First-principles data

Crystal	Symmetry	Method	Mean free path of conduction electrons at 300 K with the r2SCAN meta-GGA [nm]
As1 C1 Ti2	P6$_{3}$/mmc	phonons alone in r2SCAN, at 300 K	3.3
Hf3 N5 Sc3	C2/m	phonons alone in r2SCAN, at 300 K	7.4
Au15 Pd2 Sr2	R$\bar{3}$m	phonons alone in r2SCAN, at 300 K	12.2
B2 C2 Pr1	P4/mbm	phonons alone in r2SCAN, at 300 K	10.7
Ag4 Pd5 Sm1	P$\bar{4}$m2	phonons alone in r2SCAN, at 300 K	35.3
C4 Nb3 Zr1	R$\bar{3}$m	phonons alone in r2SCAN, at 300 K	3.4